## carlfriesite (CaTe3O8)
r2SCAN meta-GGA results
unit-cell volume: 647.0 Å³
number of formula units Z: 4
volume per atom: 13.48 Å³

## Hg2Mg6S7Se [P3m1, #156]
r2SCAN meta-GGA results
unit-cell volume: 382.0 Å³
number of formula units Z: 1

## Al2Ti2S7 [P-3m1]
vdW-DF3-opt2 results
unit-cell volume (Z = 2): 421.5 Å³
volume per atom: 19.16 Å³

## KCaZrNbO6 [F-43m, #216]
AM05 results
unit-cell volume (Z = 4): 530.6 Å³